Simulation summary

Q: What does HSE06 give for monoclinic ZnHg<sub>2</sub>Mg<sub>2</sub>S<sub>5</sub> (Cm)?
A: The calculated energy band gap is 2.1 eV.

Q: What does r2SCAN+rVV10 give for the monoclinic Pt<sub>3</sub>Si(11-1)/orthorhombic InSbS<sub>3</sub>(001) interface?
A: The minimum distance across the interface d<sub>min</sub> is 2.31 Å and the interfacial dipole is 0.42 eV.

Q: What does r2SCAN+rVV10 give for orthorhombic ScLiK<sub>2</sub>P<sub>2</sub> (Ibam)?
A: The electric field gradient V<sub>zz</sub> at P is 3.22 ×10²¹ V/m² and the P quadrupolar asymmetry parameter η<sub>Q</sub> is 0.22.

Q: What does r2SCAN+rVV10 with HSE06 band edges give for HfO<sub>2</sub>(010) (Pbca) deposited on tetragonal BiOF(001)?
A: The valence band discontinuity ΔE<sub>v</sub> (positive if higher in HfO<sub>2</sub>) is -0.61 eV.

Task: estimate the r2SCAN result for monoclinic Sn<sub>3</sub>NiLa<sub>2</sub> (Cm).
Answer: bandwidth of hyperbolic dispersion 0.00 eV and mean interband ε″ (800–2500 nm) 41

Task: estimate the r2SCAN+SOC result for rhombohedral MnCaK<sub>2</sub>Cl<sub>6</sub> (R-3).
Answer: magnetocrystalline anisotropy constant -0.017 MJ/m³ and magnetocrystalline anisotropy (MCA) -0.028 meV per magnetic atom

Q: What does r2SCAN+rVV10 give for tetragonal InCu<sub>2</sub>BaSe<sub>4</sub> (I-42m)?
A: The second-order elastic constant C<sub>11</sub> is 95.1 GPa, the second-order elastic constant C<sub>12</sub> is 61.5 GPa, the second-order elastic constant C<sub>13</sub> is 34.8 GPa, the second-order elastic constant C<sub>33</sub> is 57.1 GPa, the second-order elastic constant C<sub>44</sub> is 17.0 GPa and the second-order elastic constant C<sub>66</sub> is 24.4 GPa.

Task: estimate the PBEsol+SOC result for tetragonal ZnAu<sub>4</sub>AgMg<sub>2</sub> (P4/mmm).
Answer: free-carrier plasma frequency 7.8 eV, r.m.s. band velocity at the Fermi level 1.16 ×10⁶ m/s, electron–phonon coupling-weighted log-average phonon energy ħω_log 8.2 meV, coupling-weighted RMS phonon energy 12 meV, electron-phonon coupling constant λ times mean square phonon energy 53 meV² and phonon energy at which the cumulative electron-phonon coupling λ(ω) reaches half its total 7.7 meV

Task: estimate the PBEsol+DMFT result for the epsilon′-FeH (11-20) surface (d<sub>slab</sub> = 5.2 Å).
Answer: maximum dynamically screened moment of a d shell in the paramagnetic state 2.477 Bohr magnetons and max. d-shell μ<sub>inst</sub> 2.690 Bohr magnetons

Task: estimate the r2SCAN result for orthorhombic AlMgSi (Pnma).
Answer: superconducting gap Δ 0.030 meV, London penetration depth λ<sub>L</sub> 40 nm, coherence length ξ 4800 nm, phonon-enhanced Sommerfeld coefficient 2.4 mJ/(K² mol of formula units), N(E<sub>F</sub>) for both spins 0.25 per eV per atom and free-carrier plasma frequency 5.7 eV

Task: estimate the r2SCAN+rVV10 result for monoclinic CrCsP<sub>2</sub>SeS<sub>6</sub> (C2).
Answer: energy above the convex hull 1 meV atom⁻¹, cohesive energy 3.70 eV atom⁻¹ and crystal density 3.04 g/cc

Q: What does TASK give for tetragonal AuSr<sub>2</sub>LiO<sub>4</sub> (P4/mmm) (-1% (001) biaxial strain)?
A: The hole effective mass m<sub>h</sub>* harmonically averaged over directions is 1.322 m_0.

Task: estimate the PBEsol result for IrCuAl2 (P-6m2) (on the lattice of NiCuAl2) (remark: without LO-TO splitting).
Answer: highest optical phonon frequency at Γ 397 cm^-1

Q: What does r2SCAN+U give for monoclinic MoO<sub>5</sub>P (Cc)?
A: The Pugh ratio (K/G) is 1.43, the longitudinal sound velocity is 5.63 km s⁻¹, the transverse sound velocity is 3.39 km s⁻¹, the v<sub>m</sub> is 3.75 km s⁻¹, the Debye temperature θ<sub>D</sub> is 482 K and the minimal lattice thermal conductivity (k<sub>min</sub>) is 1.3 W/mK.

Q: What does HSE06, corrected for spin-orbit coupling give for 1T-SnSe<sub>2</sub> (P-3m1)?
A: The calculated energy band gap is 1.4 eV.
Measurements on it find a band gap of 1.0 eV.

Task: estimate the r2SCAN+rVV10 result for monoclinic NpAc<sub>2</sub>N<sub>2</sub>Te<sub>2</sub> (C2/m).
Answer: electric field gradient V<sub>zz</sub> at Te -3.71 ×10²¹ V/m² and Te quadrupolar asymmetry parameter η<sub>Q</sub> 0.62

Task: estimate the r2SCAN result for tetragonal Cu<sub>2</sub>Pd<sub>5</sub>Th (I4/mmm).
Answer: n(Cu 3d) per atom summed over filled states 9.8 and DOS-weighted average of E − E<sub>F</sub> over occupied Cu 3d states -2.50 eV

Task: estimate the HSE06 result for monoclinic SnZnCu<sub>2</sub>O<sub>4</sub> (C2/m).
Answer: magnetization M 0.0 μ_B/atom

Q: What does r2SCAN give for orthorhombic RhNbAs<sub>2</sub> (Pnma)?
A: The mean interband ε″ (800–2500 nm) is 31.

Task: estimate the r2SCAN result for tetragonal Sn<sub>9</sub>MgY<sub>2</sub> (P4/mmm).
Answer: minimum Mg–Sn interatomic distance 3.27 Å, distance between nearest tin atoms 3.27 Å and minimum Y–Sn interatomic distance 3.27 Å

Task: estimate the r2SCAN+rVV10 result for monoclinic ordered Hg<sub>0.5</sub>Cd<sub>0.5</sub>Te (Cm) (remark: without LO-TO splitting).
Answer: highest optical phonon frequency at Γ 148 cm^-1

Task: estimate the r2SCAN result for tetragonal PaInTl<sub>2</sub>F<sub>8</sub> (I-4m2).
Answer: m<sub>h</sub>* (ab plane) 3.8 m_0 and hole effective mass along the c axis 34 m_0

Q: What does HSE06+D3(BJ) give for the v(S)⁰ defect (site 5 of 6) in trigonal S3 Te1 V1 W1 (P3m1, trigonal) (periodic cell with 36 atoms)?
A: The net spin magnetisation per cell is 4.1 Bohr magnetons and the maximum spin magnetic moment on a single atom is 1.246 Bohr magnetons.

Task: estimate the HSE06 result for monoclinic CuS<sub>3</sub>O<sub>9</sub> (Cc).
Answer: high-frequency dielectric constant ε<sub>∞</sub> 2.59, refractive index 1.61, birefringence δ 0.081, reflectivity below the band gap 0.055 and electronic contribution to the polarizability 14.7 Å³ per formula unit